Computed values

Ge1 Ni3 Rh4 (#139) was studied in PBEsol+DMFT, where its electronic heat capacity coefficient γ equals 40.320 mJ/(mol K²).

Within PBEsol+DMFT, Ge2 Ru2 Sr1 (#139) is found to have an electronic heat capacity coefficient γ of 5.340 mJ/(mol K²).

Within PBEsol+DMFT, the As1 Fe3 (111) surface (#221) (8.3 Å thick film) is found to have an electronic heat capacity coefficient γ of 126.92 mJ/(mol K²).

Within PBEsol+DMFT, Cu1 La1 Rh1 Y1 (#216) is found to have an electronic heat capacity coefficient γ of 6.524 mJ/(mol K²).

Within PBEsol+DMFT, Ca4 Ni4 Pb1 (#12) is found to have an electronic heat capacity coefficient γ of 17.244 mJ/(mol K²).

Within PBEsol+DMFT, Au3 Ni1 (#123) is found to have an electronic heat capacity coefficient γ of 7.156 mJ/(mol K²).

Within PBEsol+DMFT, TaNbVN3 (P3m1) (+1% biaxial strain in the (0001) plane) is found to have an electronic heat capacity coefficient γ of 1.086 mJ/(mol K²).

Ag2 Co2 Cu1 (#160) was studied in PBEsol+DMFT, where its electronic heat capacity coefficient γ equals 133.05 mJ/(mol K²).